DFT results

- KNa4Ag3F12 (space group Im-3): r²SCAN mean field temperature 1.2 K, Curie Weiss temperature 1.2 K, magnon bandwidth 1.4 meV
- CrS2IO8 (space group C2/m): r2SCAN+U mean field temperature 21 K, Curie Weiss temperature -24 K
- La4MnSe7 (space group Cm): r2SCAN+rVV10 mean field temperature 19 K, Curie Weiss temperature -23 K